Calculated properties

Formula & Space group & Theory & Result & observed \\
\hline
Al$_3$Ni$_2$Er & P6/mmm, #191 & r2SCAN meta-GGA & convex hull distance ΔE$_{hull}$ 0.0 meV/atom; electronic density of states at the Fermi level N(E$_{F}$) 0.35 per eV per atom; bare Sommerfeld coefficient 4.92 mJ/(mol K²); density 6.56 g/cc & - \\
Mg5Ag4Zn2 & P-1 & r2SCAN meta-GGA & convex hull distance ΔE$_{hull}$ 71 meV/atom; crystal binding energy relative to isolated atoms 2.22 eV/atom; electronic density of states at the Fermi level N(E$_{F}$) 0.26 per eV per atom; bare Sommerfeld coefficient 6.7 mJ/(mol K²); density 5.82 g/cc & - \\
intermetallic CaLa$_{2}$Y & R$\bar{3}$m, #166 & r2SCAN meta-GGA & convex hull distance ΔE$_{hull}$ 40 meV/atom; crystal binding energy relative to isolated atoms 3.48 eV/atom; electronic density of states at the Fermi level N(E$_{F}$) 1.03 per eV per atom; bare Sommerfeld coefficient 9.76 mJ/(mol K²); density 4.45 g/cc & - \\
La$_{6}$SiSb$_{2}$S$_{3}$ & C2/m, #12 & r2SCAN+rVV10 & convex hull distance ΔE$_{hull}$ 56 meV/atom; crystal binding energy relative to isolated atoms 5.59 eV/atom; electronic density of states at the Fermi level N(E$_{F}$) 0.36 per eV per atom; bare Sommerfeld coefficient 10.3 mJ/(mol K²); density 5.67 g/cc; SOC-corrected formation energy -1.843 eV/atom & - \\
Ca6IrZn2 & P21/c & r2SCAN meta-GGA & convex hull distance ΔE$_{hull}$ 71 meV/atom; crystal binding energy relative to isolated atoms 2.70 eV/atom; electronic density of states at the Fermi level N(E$_{F}$) 0.64 per eV per atom; bare Sommerfeld coefficient 13.50 mJ/(mol K²); density 3.31 g/cc; SOC-corrected formation energy -0.180 eV/atom & - \\
intermetallic Ag$_{3}$Sn & Fm$\bar{3}$m, #225 & r2SCAN meta-GGA & convex hull distance ΔE$_{hull}$ 55 meV/atom; crystal binding energy relative to isolated atoms 2.91 eV/atom; electronic density of states at the Fermi level N(E$_{F}$) 0.22 per eV per atom; bare Sommerfeld coefficient 2.08 mJ/(mol K²); density 9.67 g/cc; SOC-corrected formation energy 0.058 eV/atom & Ag3Sn (Cu3Ti type (oP8), Pmmn): density 9.93 g/cm³; Ag3Sn (Pmmn): formation enthalpy -16.8 kJ/mol (298 K) \\
In$_{3}$Zr$_{3}$TiSe$_{8}$ (indium zirconium titanium selenide) & R$\bar{3}$m, #166 & r2SCAN+rVV10 & convex hull distance ΔE$_{hull}$ 68 meV/atom; crystal binding energy relative to isolated atoms 4.64 eV/atom; electronic density of states at the Fermi level N(E$_{F}$) 0.39 per eV per atom; bare Sommerfeld coefficient 13.8 mJ/(mol K²); density 5.67 g/cc & - \\
NbFe3Ga2 & C2/m & r2SCAN meta-GGA & convex hull distance ΔE$_{hull}$ 133 meV/atom; crystal binding energy relative to isolated atoms 4.44 eV/atom; electronic density of states at the Fermi level N(E$_{F}$) 0.53 per eV per atom; bare Sommerfeld coefficient 7.44 mJ/(mol K²); density 8.27 g/cc & - \\